Computed values

With AMSET without the carriers' screening of phonons (r²SCAN's bands fitted to HSE06's, with spin-orbit coupling), we obtain for SnHgSr₂ in No. 225 (temperature: 600, bands: hse06, carriers: holes, doping: 19) a hole POP scattering rate at 600 K (undoped crystal) of 20.5 per ps and a Seebeck coefficient calculated with AMSET at 600 K and a hole concentration of 10¹⁹ cm⁻³ of 94 uV/K.